DFT results

Formula; Functional; Unit cell volume (12 atoms) [Å³]; Volume per atom [Å³]
half-Heusler NbIrGe; HSE06; 212.0; 17.67